First-principles data

PtCo2 in Immm, no. 71 was studied in r²SCAN, where its principal component of the electric field gradient at the cobalt site equals 1.22 ×10²¹ V/m², its magnitude of the Co quadrupole coupling constant equals 12.4 MHz and its highest pure quadrupole resonance frequency of cobalt equals 2.57 MHz. Within r2SCAN+rVV10, Bi2CaSrCs2 in P-4m2, no. 115 is found to have a principal component of the electric field gradient at the bismuth site of -15.1 ×10²¹ V/m², an EFG asymmetry parameter η at the Bi site of 0.16, a magnitude of the Bi quadrupole coupling constant of 154 MHz and a highest pure quadrupole resonance frequency of bismuth of 25.6 MHz. Within r²SCAN, InRhZr6 in R-3, no. 148 is found to have a principal component of the electric field gradient at the zirconium site of 8.61 ×10²¹ V/m², an EFG asymmetry parameter η at the Zr site of 0.67, a magnitude of the Zr quadrupole coupling constant of 36.7 MHz, a highest pure quadrupole resonance frequency of zirconium of 10.2 MHz, a principal component of the electric field gradient at the rhodium site of 0.69 ×10²¹ V/m² and an EFG asymmetry parameter η at the Rh site of 0.00. Within r2SCAN+rVV10, BaAgTeF in P4/nmm is found to have a principal component of the electric field gradient at the tellurium site of 6.62 ×10²¹ V/m², an EFG asymmetry parameter η at the Te site of 0.00, a principal component of the electric field gradient at the fluorine site of -0.37 ×10²¹ V/m² and an EFG asymmetry parameter η at the F site of 0.00.